First-principles data

Compound & Space group & Method & Hyperbolic bandwidth [eV] & Mean ε2 over 800–2500 nm (interband only, no Drude term) \\
\hline
Bi2Sn5In2 & #12 & r2SCAN+rVV10 & 0.00 & 92 \\
InSc2Te4 & #63 & r2SCAN+rVV10 & 0.13 & 6.4 \\
Pd4Ca2GeSi & #164 & DFT (r2SCAN) & 0.00 & 15 \\
Sn2Ca & #65 & DFT (r2SCAN) & 0.00 & 59 \\
Cu2Zr3 & #139 & DFT (r2SCAN) & 0.00 & 40 \\
In5Pt2La4 & #10 & DFT (r2SCAN) & 0.00 & 41 \\
AuPt2B & #166 & DFT (r2SCAN) & 0.38 & 21 \\
PtRh5Mg2B2 & #127 & DFT (r2SCAN) & 0.00 & 34 \\
Al2PdLa2 & #12 & DFT (r2SCAN) & 0.00 & 43 \\
Au4YCa2Ba & #166 & DFT (r2SCAN) & 0.00 & 29 \\
AgGe2Te4 & #111 & r2SCAN+rVV10 & 0.00 & 5.0 \\
Fe3MnW2 & #194 & DFT (r2SCAN) & 0.00 & 55 \\
Sr2Ca2Mg & I4/mmm & DFT (r2SCAN) & 0.00 & 24 \\
ZnPt5Mg2Si2 & #127 & DFT (r2SCAN) & 0.00 & 34 \\
CuY2Ge3 & #25 & DFT (r2SCAN) & 0.00 & 25 \\
Au5SrGe2 & #71 & DFT (r2SCAN) & 0.00 & 30 \\
IrMo4Nb5 & #123 & DFT (r2SCAN) & 0.00 & 68 \\
Mo3Ta2Ti3 & #71 & DFT (r2SCAN) & 0.00 & 47 \\
Sn2PdIrLa & #129 & DFT (r2SCAN) & 0.00 & 23 \\
RhHfCa & #129 & DFT (r2SCAN) & 0.00 & 19 \\
Ga4Au2Ba3 & #12 & DFT (r2SCAN) & 0.00 & 29 \\
ScNiPtGa & P-3m1 & DFT (r2SCAN) & 0.00 & 34 \\
BiPdSr & #187 & r2SCAN+rVV10 & 0.02 & 9.3 \\
Zn4CuHf & #123 & DFT (r2SCAN) & 0.00 & 38 \\
Cu4LaCa2Si4 & #71 & DFT (r2SCAN) & 0.00 & 24 \\
ZnAgLa4 & #123 & DFT (r2SCAN) & 0.00 & 37 \\
NiZr2Sc & #63 & DFT (r2SCAN) & 0.00 & 47 \\
Pt2CuSn & Pmmn & DFT (r2SCAN) & 0.00 & 13 \\
In3Zn4MgLa2 & #115 & DFT (r2SCAN) & 0.00 & 29 \\
Sc4Ru2Cu & R-3m & DFT (r2SCAN) & 0.00 & 39 \\
MgAu2Al & P4/mmm & DFT (r2SCAN) & 0.00 & 37 \\
YbRhIn4 & Pmma & DFT (r2SCAN) & 0.00 & 31 \\